When tetragonal KRh2B2 (space group I4/mmm, #139) (element: K) is calculated with PBEsol, harmonic, at constant volume, the harmonic Cv(298 K) from PBEsol is 100.5 J/(mol K).
We ran PBEsol, harmonic, at constant volume on rhombohedral Cs2Rb3AgSb2 (space group R-3m, #166) (element: Rb) and found that its harmonic Cv(298 K) from PBEsol is 197.6 J/(mol K).
When tetragonal Tm2CdGe2 (space group P4/mbm, #127) is calculated with PBEsol, harmonic, at constant volume, the harmonic Cv(298 K) from PBEsol is 120.5 J/(mol K).
When LaAu2Si2 (space group I4/mmm) (element: Au) is calculated with PBEsol, harmonic, at constant volume, the harmonic Cv(298 K) from PBEsol is 117.0 J/(mol K).
When tetragonal CuBe2InTe4 (space group I-4, #82) is calculated with PBEsol, harmonic, at constant volume, the harmonic Cv(298 K) from PBEsol is 180.0 J/(mol K).
When hexagonal V3MoP4 (space group P-6m2, #187) is calculated with PBEsol, harmonic, at constant volume, the harmonic Cv(298 K) from PBEsol is 164.8 J/(mol K).
We ran PBEsol, harmonic, at constant volume on hexagonal KAgSe (space group P63/mmc, #194) (element: K) and found that its harmonic Cv(298 K) from PBEsol is 72.9 J/(mol K).
When LiSn3 (space group F-43m) (element: Li) is calculated with PBEsol, harmonic, at constant volume, the harmonic Cv(298 K) from PBEsol is 94.8 J/(mol K).